Computed values

We ran PBE on Sc4Os7Ge6 in Im-3m and found that its volume of the conventional unit cell (34 atoms) is 547.1 Å³. We ran PET-OMat-S (machine-learned potential) on NbIr3 in P6_3/mmc and found that its volume of the conventional unit cell is 121.5 Å³ and its number of formula units Z is 2. When CoPt2Ni8 in C2/m is calculated with r2SCAN, the cell volume V is 253.8 Å³, the number of formula units Z is 2 and the volume per atom is 11.54 Å³. We ran r2SCAN on AgHf4N3 in R-3m and found that its unit cell volume (hexagonal axes) is 331.4 Å³ and its number of atoms in the cell is 24.